Calculated properties

[r²SCAN] AuGe2 in C2/c: unit cell volume (Z = 4) = 223.1 Å³
[r²SCAN] W2NiB2 in Immm: unit cell volume = 102.3 Å³, number of formula units Z = 2, volume per atom = 10.23 Å³
[GFN1-xTB (tight binding)] orthorhombic B6NP5 in Pmm2, No. 25: unit cell volume = 130.5 Å³, number of atoms in the cell = 12
[GGA-PBE] simple cubic elemental antimony: unit cell volume = 29.82 Å³, number of atoms in the cell = 1
[SevenNet-0 (machine-learned potential)] tetragonal Al8CoY2 in P4/mmm, No. 123: unit cell volume = 198.1 Å³, number of atoms in the cell = 11, volume per atom = 18.01 Å³
[MACE-MPA-0 (machine-learned potential)] orthorhombic NiCoFe2 in Pmmm, No. 47: unit cell volume = 45.91 Å³, number of atoms in the cell = 4
[r²SCAN+D3(BJ)] trigonal InGa2N2As in P3m1, No. 156: unit cell volume = 97.08 Å³, number of atoms in the cell = 6
[optB86b-vdW] skutterudite Os4CeP12: unit cell volume = 532.1 Å³, number of atoms in the cell = 34
[optPBE-vdW] monoclinic C6H9BF3NO in P21/c, No. 14 (remark: doubtful: the cell isn't fully relaxed): unit cell volume (Z = 4) = 768.8 Å³
[r²SCAN] BaY2NiO5 in P4/mbm: unit cell volume (Z = 2) = 236.3 Å³, volume per atom = 13.13 Å³
[PET-MAD-S 1.6 (machine-learned potential)] monoclinic Pt5Rh2Mo2 in C2/m, No. 12: unit cell volume (Z = 2) = 268.3 Å³
[GGA-PBEsol] rhombohedral Sn2CdCaLi4 in R-3m, No. 166: unit cell volume (hexagonal axes, 24 atoms) = 470.2 Å³
[r²SCAN+rVV10] tetragonal LaCs3I4Br2 in P-4, No. 81: unit cell volume = 905.4 Å³, number of atoms in the cell = 20
[LAK] zinc-blende AlP in F-43m: unit cell volume = 166.1 Å³, number of formula units Z = 4
[PET-OMAD-S (machine-learned potential)] orthorhombic Hg2CdMgSe4 in Pmm2, No. 25: unit cell volume = 223.6 Å³, number of formula units Z = 1, volume per atom = 27.95 Å³
[GGA-PBEsol] monoclinic Zr2In2Se3S3 in Pm, No. 6: unit cell volume (10 atoms) = 231.0 Å³
[GGA-PBE] monoclinic V2Ta7O9 in C2, No. 5: unit cell volume = 438.5 Å³, number of formula units Z = 2
[SevenNet-l3i5 (machine-learned potential)] monoclinic RuCoSc2O6 in C2/m, No. 12: unit cell volume (Z = 2) = 231.7 Å³
[GGA-PBEsol] trigonal MoTi3Ge2 in P-3m1, No. 164: unit cell volume (6 atoms) = 90.04 Å³
[mBEEF] tetragonal RuBa2N2 in I4/mmm, No. 139: unit cell volume (Z = 2) = 229.0 Å³, volume per atom = 22.90 Å³
[r²SCAN] VCrGeC in P-3m1: unit cell volume (Z = 2) = 95.12 Å³
[r²SCAN] NaTcO3 in Pn-3: unit cell volume = 749.4 Å³, number of formula units Z = 12
[CHGNet 0.3.0 (machine-learned potential)] orthorhombic NiCo2Ir in Pmmm, No. 47 (remark: not the ground state): unit cell volume (Z = 1) = 46.92 Å³
[r²SCAN] tetragonal Ta4Hf4GeSi8As3SeS3 in P4mm, No. 99: unit cell volume (24 atoms) = 396.7 Å³, volume per atom = 16.53 Å³